Simulation summary

Calculations on CaLaAl₃O₇ (Cmm2) (at 300 K) with r2SCAN yield a lattice thermal conductivity κL in the a direction of 2.0 W/(m·K), a κ_lat (b axis) of 2.4 W/(m·K) and a lattice thermal conductivity along [001] of 2.0 W/(m·K).